{"formula": "Ba3InO", "sg": "No. 221", "xc": "r2SCAN+rVV10", "maximum atomic magnetic moment μ_max [μB]": 0.29, "magnetization [T]": 0.05, "absolute spin polarisation at the Fermi level [%]": 38, "energetic preference for ferromagnetism over the lowest-lying alternative ordering [meV per magnetic atom]": 16}
{"formula": "MoSeTe", "sg": "P-3m1", "case": "sheet, 2 layers", "xc": "MACE-MPA-0+D3(BJ) (machine-learned potential)", "energy of cleavage [J m-2]": 0.6}
{"formula": "Na2Li3Hg3", "sg": "P63/mcm", "xc": "r2SCAN+rVV10", "E_f [eV/atom]": -0.2}
{"formula": "RbLiGe2Cl6", "sg": "No. 123", "case": "under 3 GPa pressure", "xc": "PBE", "reciprocal of the direction-averaged inverse hole effective mass [m0]": 0.034}